First-principles data

* Zr₂MnLi₄Br₁₂ (C2/m, monoclinic): a learned potential, quasi-harmonic to first order, at constant pressure, on a structure that the potential relaxed and DFT didn't MLIP-predicted specific heat at constant pressure at 300 K 466 J/(mol K)
* chalcopyrite CdGeP2 (I-42d), temperature: 300: self-consistent phonons (a learned potential corrected by r2SCAN, on DFT's structure as the potential relaxed it when warm) SCPH lattice vibrational free energy at 300 K (r2SCAN-corrected machine-learned force field) -6.5 meV atom⁻¹, S_vib (300 K, SCPH, r2SCAN-corrected MLIP) 119.6 J/(mol K), onset temperature of phonon stability (SCPH, ML potential corrected to r²SCAN) 0.0 K, anharmonicity measure σ^A at 300 K without zero-point motion (SCPH, r2SCAN-corrected potential) 0.19; vs measured: standard entropy = 135.6 J/(mol K)